DFT results

| compound | space group | method | result |
|---|---|---|---|
| BaGa4 | I4/mmm | optB86b-vdW | magnetic moment 0.00 μB/atom |
| As2Cu2Sr | C2/m, monoclinic | r2SCAN | volume 18.8 Å³/atom |
| CaP4U3 | Cmmm, orthorhombic | r2SCAN | states at the Fermi level per eV per atom of its element (Ca 3d) 0.23; states at the Fermi level per eV per atom of its element (U 6d) 0.31; states at the Fermi level per eV per atom of its element (U 5f) 1.43; states at the Fermi level per eV per atom of its element (P 3p) 0.089 |
| F6K2MnV | Fm-3m, cubic | r²SCAN+U | magnetic moment 0.20 μB/atom |